Task: estimate the r²SCAN result for TmLuO3 (R-3, no. 148).
Answer: volume of the unit cell (hexagonal axes, Z = 6) 411.3 Å³

Q: What does PBEsol give for bcc elemental sodium (remark: doubtful)?
A: The volume of the unit cell is 72.55 Å³ and the number of atoms in the cell is 2.

Task: estimate the MACE-MPA-0 (machine-learned potential) result for Pd3Cu (I4/mmm).
Answer: volume of the unit cell (8 atoms) 117.7 Å³

Task: estimate the r²SCAN result for MgZn3Se4 (I-42m, no. 121).
Answer: volume of the unit cell 377.6 Å³, number of formula units Z 2 and volume per atom 23.60 Å³

Q: What does r²SCAN give for Y3Sn (Pm-3m, no. 221)?
A: The volume of the unit cell is 115.1 Å³ and the number of atoms in the cell is 4.

Task: estimate the HSE06+D3 result for C14H4Te12 (P21).
Answer: volume of the unit cell (Z = 2) 1341 Å³

Q: What does PET-MAD-S 1.6 (machine-learned potential) give for ScB4N5 (Imm2)?
A: The volume of the unit cell is 143.1 Å³ and the number of atoms in the cell is 20.

Q: What does PBEsol give for TaCo2Al (P4/mmm)?
A: The volume of the unit cell is 49.88 Å³, the number of atoms in the cell is 4 and the volume per atom is 12.47 Å³.

Q: What does r2SCAN+rVV10 give for SrBiAuSe3 (P21/m, no. 11)?
A: The volume of the unit cell is 311.3 Å³ and the number of atoms in the cell is 12.

Task: estimate the r2SCAN+rVV10 result for Ni6BSn2 (Fm-3m, no. 225).
Answer: volume of the unit cell 425.9 Å³, number of atoms in the cell 36 and volume per atom 11.83 Å³

Task: estimate the OFR2 result for MgTaO2 (C2/m).
Answer: volume of the unit cell (8 atoms) 79.21 Å³

Q: What does r²SCAN give for Ba4Ni (Fdd2)?
A: The volume of the unit cell is 2073 Å³, the number of atoms in the cell is 40 and the volume per atom is 51.82 Å³.